Simulation summary

When FeNi2Te4 (space group C2/m) (at 10 GPa) is calculated with r2SCAN, the lowest zone-centre optic mode frequency (negative when imaginary) is 61.85 cm⁻¹.

When the (100) surface of cubic perovskite BaNbO3 (space group Pm-3m) is calculated with the study of adsorption in BEEF-vdW (on RPBE's structures), the σ(E_ads) of CO from the BEEF-vdW ensemble is 0.13 eV.

We ran r2SCANh on Bi₃FeMo₂O₁₂ (space group #15) and found that its formation enthalpy is -1.77 eV atom⁻¹.

We ran r2SCAN on HfCoZn₃ (space group #11) and found that its PDOS(E_F) of hafnium 5d orbitals per eV per atom of Hf is 0.49, its PDOS(E_F) of cobalt 3d orbitals per eV per atom of Co is 0.51 and its PDOS(E_F) of zinc 3d orbitals per eV per atom of Zn is 0.007.

We ran r2SCAN on Ca₂OsH₆ (space group #225) (evaluated at temperature T = 300 K) and found that its phonon frequency below which 50% of the heat is carried is 84 cm⁻¹ and its phonon frequency below which 90% of the heat is carried is 180 cm⁻¹.

When Al₄InGaSe₆ (space group #8) is calculated with PET-OMAD-S+D3(BJ) (machine-learned potential), the mean atomic volume is 23.8 A^3/atom.

We ran r2SCAN+rVV10 on Hf₄C₃O (space group #65) and found that its mean density of states in a window of roughly ±0.2 eV centred on E_F is 0.205 states/eV per atom.

We ran r2SCAN on YCu₉Si₂ (space group #141) and found that its interband ε_2 at 0.5 eV is 125, its interband ε_2 at 0.75 eV is 52, its interband ε_2 at 1 eV is 36, its interband ε_2 at 1.25 eV is 25, its interband ε_2 at 1.5 eV is 16 and its interband ε_2 at 2 eV is 15.

When MoN₂ (space group #187) is calculated with r2SCAN (remark: signs depend on the cell's orientation), the electro-optic coefficient r22 is 0.59 pm/V.

When Pr₃Al₄Si₆ (space group #164) is calculated with r2SCAN, the Pr-projected ⟨ω_ph⟩ is 109 cm⁻¹, the Al-projected ⟨ω_ph⟩ is 254 cm⁻¹ and the Si-projected ⟨ω_ph⟩ is 275 cm⁻¹.

When Ti₂GeSi (space group #38) is calculated with r2SCAN, the mean imaginary dielectric constant ε₂ due to interband transitions at wavelengths of 800 to 2500 nm is 38.

When ScTiCu₄GaAl (space group #123) is calculated with r2SCAN, the principal EFG component V_zz at the Sc site is -0.55 ×10²¹ V/m², the EFG asymmetry (Sc) is 0.00, the magnitude of e²qQ/h at the Sc site is 2.93 MHz, the highest NQR transition frequency for Sc is 0.627 MHz, the principal EFG component V_zz at the Ti site is 1.10 ×10²¹ V/m² and the EFG asymmetry (Ti) is 0.00.

When V₃In₂C (space group #213) is calculated with PBEsol+DMFT at 600 K with a fixed double counting, paramagnetic, the DMFT gap in the paramagnetic phase is 0.0 eV, the DFT+DMFT mass enhancement factor is 1.40, the linear specific-heat coefficient γ (DMFT, per f.u.) is 13.6 mJ/(mol K²), the largest DMFT instantaneous on-site magnetic moment (z component) is 1.91 μ_B and the largest PM-state long-lived site magnetic moment along one axis calculated with DMFT is 0.30 μ_B.

When KLiMnSe₂ (space group #119) is calculated with r2SCAN, the principal EFG component V_zz at the K site is -0.064 ×10²¹ V/m², the EFG asymmetry (K) is 0.02, the magnitude of e²qQ/h at the K site is 0.093 MHz, the highest NQR transition frequency for K is 0.047 MHz, the principal EFG component V_zz at the Li site is -0.006 ×10²¹ V/m² and the EFG asymmetry (Li) is 0.03.

We ran r2SCAN on NpIn₇ (space group #225) and found that its average Bader charge of Np is 1.09 e and its average Bader charge of In is -0.16 e.

When a Nb substitutional on Zr in Sr₂ZrO₄ (space group #55) is calculated with r2SCAN with HSE06 band edges, the unpaired-electron count n_unp at a net charge of +1 is 0.00 and the unpaired-electron count n_unp at a net charge of 0 is 1.

We ran r2SCAN on Ti₄InC₂S (space group #187) and found that its principal EFG component V_zz at the In site is -23.9 ×10²¹ V/m², its EFG asymmetry (In) is 0.00, its magnitude of e²qQ/h at the In site is 445 MHz, its highest NQR transition frequency for In is 74.2 MHz, its principal EFG component V_zz at the C site is 0.28 ×10²¹ V/m² and its EFG asymmetry (C) is 0.00.

When Hf₄BiSbAs₂ (space group #187) is calculated with r2SCAN, the mean atomic volume is 22.0 A^3/atom.

We ran r2SCAN on ErPdSi (space group #59) and found that its interband ε_2 at 0.5 eV is 41, its interband ε_2 at 0.75 eV is 27, its interband ε_2 at 1 eV is 20, its interband ε_2 at 1.25 eV is 20, its interband ε_2 at 1.5 eV is 18 and its interband ε_2 at 2 eV is 15.

We ran r2SCAN+rVV10 on BaZnMnSe₃ (space group #63) (evaluated at temperature T = 300 K) and found that its intragrain lattice thermal conductivity along a for a grain size of 100 nm is 1.5 W/m-K, its lattice thermal conductivity along the b axis within a single 100 nm grain is 0.79 W/m-K and its intragranular κ_lat along the c axis (grain size 100 nm) is 0.75 W/m-K.

We ran r2SCAN with spin–orbit coupling on CaSn₂O₃ (space group #62) and found that its intrinsic conductivity per unit relaxation time (σ/τ) at T = 900 K is 0.00022 ×10¹⁸ per Ω m s.

We ran r2SCAN on Ba₂Nb₂O₇ (space group #36) (evaluated at temperature T = 600 K) and found that its phonon frequency below which 50% of the heat is carried is 89 cm⁻¹ and its phonon frequency below which 90% of the heat is carried is 365 cm⁻¹.

We ran r2SCAN+rVV10 with HSE06 band edges on a Pr vacancy in Rb₃Pr₃P₄S₁₆ (space group #2) (most favourable growth environment for this defect, position 2i, (x, y, z) = (0.25, 0.47, 1.0)) (remark: further charges may be stable) and found that its defect formation energy with E_F halfway between the VBM and CBM is 1.11 eV.

We ran r2SCAN on V₂O₅ (space group #135) (remark: with most of the surface rearranged) and found that its proportion of the equilibrium particle surface occupied by the dominant facet type is 72 % and its flatness of the equilibrium crystal shape is 1.

When melt-quenched amorphous LaZrTaOx (La:Zr:Ta = 50:36:14) is calculated with r2SCAN (remark: a learned potential made the glass), the low-frequency dielectric constant is 24.2.

When a N substitutional on O in α-Bi₂Mo₃O₁₂ (crystallographic site 4e, x/a = 0.38, y/b = 0.21, z/c = 0.43) is calculated with r2SCAN with HSE06 band edges (remark: further charges may be stable), the PL band width W(300 K) for electron capture by the 0 state is 0.64 eV.

We ran r2SCAN+rVV10 on I4/mmm CsAuCl₃(001) with a Fm-3m NbC(100) overlayer (remark: this method failed a lab check: work of separation) and found that its interfacial work of separation is 0.32 J/m2.

We ran r2SCAN+rVV10 on C₂Br₂F₄ (space group #14) and found that its closest C–F contact distance is 1.34 angstrom and its closest C–Br contact distance is 1.94 angstrom.

We ran r2SCAN+rVV10 on P-3m1 BaMg2Sb2(0001) on R-3m YOF(0001) and found that its interfacial work of separation is 0.47 J/m2, its closest atomic contact across the interface is 1.99 angstrom and its interface dipole (ID) is 1.33 eV.

When Nb₃WFe₂ (space group #123) (spin polarisation off) is calculated with LDA (remark: doubtful: it includes the strain energy of another functional's geometry), the total energy with respect to the ferromagnetically initialised solution is -90.74 meV per Fe atom.

We ran r2SCAN+rVV10 on Fm-3m GeTe(111) with a P6₃/mmc MoSe₂(0001) overlayer and found that its interfacial work of separation is 0.33 J/m2, its closest atomic contact across the interface is 3.13 angstrom and its interface dipole (ID) is -0.04 eV.

When Rb₂CuBr₃ (space group #62) is calculated with r2SCAN+rVV10 (remark: without LO-TO splitting), the maximum zone-center phonon frequency (no LO-TO splitting) is 166 cm⁻¹.